Computed values

[DFT-r2SCAN] Pd2Au (space group I4/mmm) (remark: metallic, and in good metals electrons carry most of the heat): electronic heat conductivity λe at 300 K by the Wiedemann–Franz–Lorenz law = 91 W/(m K), bulk/shear modulus ratio = 4.63, transverse elastic wave velocity vt = 1.62 km s⁻¹, mean sound velocity vm = 1.83 km s⁻¹, Debye temperature TD = 218 K, minimum lattice thermal conductivity κ_min = 0.64 W/(m K)
[DFT-PBEsol] HfZrSi2As2 (space group P4mm): modulus of rigidity (Hill average) = 90.32 GPa, VRH-averaged elastic modulus E = 221.2 GPa, C11 = 243.6 GPa, C12 = 74.76 GPa, C13 = 77.75 GPa, C33 = 256.4 GPa
[r2SCAN+U] BaCoGeO4 (space group P63) (remark: the magnetic order is undecided): maximum on-site magnetic moment = 2.49 Bohr magnetons, magnetization = 0.00 T, energy change from FM to the most stable non-FM ordering = -1.3 meV per magnetic atom
[r2SCAN with HSE06 band edges] tetragonal O₄PY, nitrogen-on-oxygen substitution: zero-phonon transition energy for electron capture by the q = 0 defect = 4.96 eV, lattice relaxation energy for electron capture by the 0 charge state = 1.35 eV, ⟨ħω⟩ (e⁻ capture, initial q = 0) = 81 meV, lower-bound Huang-Rhys factor for capture of an electron by the defect with charge 0 = 16.7, emission peak energy for radiative electron capture in charge state 0 = 3.61 eV
[r2SCAN+rVV10] Br₆HgTl₄ (space group P4/mnc, #128): elastic stiffness C11 = 32.7 GPa, elastic stiffness C12 = 15.5 GPa, elastic stiffness C13 = 18.1 GPa, elastic stiffness C33 = 33.1 GPa, elastic stiffness C44 = 13.1 GPa, elastic stiffness C66 = 12.4 GPa
[r2SCAN+U] Cu₂F₉InRb₃ (space group C2/m, #12): site-projected magnetic moment of Cu = 0.42 Bohr magnetons
[PBEsol on HSE06 bands] wurtzite GaP, n-type carriers (remark: The mobility isn't shown to be converged with the carriers' mesh of wavevectors; Its two meshes differ by a factor of 1.5 or more, so the mobility and what follows from it may be far off): conductivity effective mass along a at 300 K = 0.27 m0, inertial (conductivity) effective mass parallel to c at 300 K = 0.42 m0
[DFT-PBEsol] Ag₃CuSr₄Zn₂ (space group Cm, #8): atomic volume = 25.5 Å³ per atom
[DFT-r2SCAN] BO₃Rh (space group R3̄c, #167): hull distance = 0.0 meV/atom, atomisation energy per atom = 5.79 eV/atom, mass per unit volume = 5.96 g/cc
[DFT-r2SCAN] IrPd₃V₂ (space group Pmm2, #25) (remark: metallic, and in good metals electrons carry most of the heat): bulk/shear modulus ratio = 2.51, longitudinal sound velocity vL = 5.13 km s⁻¹, transverse elastic wave velocity vt = 2.62 km s⁻¹, mean sound velocity vm = 2.93 km s⁻¹, Debye temperature TD = 360 K, minimum lattice thermal conductivity κ_min = 0.98 W/(m K)
[r2SCAN+rVV10] Cl₂O₃Sb₂Zn (space group Pnma, #62): mh* (DOS) = 6.6 m0, effective density of states at the valence band edge at 300 K = 4.2e+20 cm⁻³, energy separation ΔE to the next valence band = 0.00 eV
[DFT-r2SCAN] Bi₂ClGdO₄ (space group P4/mmm, #123), temp. 300 K: frequency ω at which the normalized cumulative κL reaches 50% = 60 1/cm, frequency ω at which the normalized cumulative κL reaches 90% = 303 1/cm
[DFT-r2SCAN] AgCu2AsS4 (space group I-42m), (001) surface: surface IP = 5.23 eV
[r2SCAN+U+rVV10] AgCl₈Cu₂Rb₃ (space group C2/m, #12): hull distance = 54 meV/atom, mass per unit volume = 3.34 g/cc
[DFT-r2SCAN] BiCa₂O₆Sb (space group R3, #146): hull distance = 43 meV/atom, atomisation energy per atom = 4.84 eV/atom, mass per unit volume = 5.92 g/cc, formation energy with SOC = -2.180 eV/atom
[DFT-HSE06] Mg₃SSe₂(0 1 0) slab (space group Cc, #9), outermost layer Mg₂SeS, subsurface Mg₂SeS, from the bulk band edges: surface IP = 6.92 eV